Formula; Symmetry; Functional; Result
Sn2PbSi5; Cmm2; DFT (PBEsol); cell volume (Z = 2) 405.9 Å³
Ti₄O₅; I4/m, tetragonal; GFN1-xTB (tight binding); cell volume V (18 atoms) 179.6 Å³
Ir8Cu; I4/mmm; PET-OMat-S (machine-learned potential); "volume of the unit cell (18 atoms) 257.8 Å³; volume per atom 14.32 Å³"
famatinite (Cu₃SbS₄); -; hybrid DFT (HSE06); "volume of the conventional unit cell (Z = 2) 315.4 Å³; volume per atom 19.71 Å³"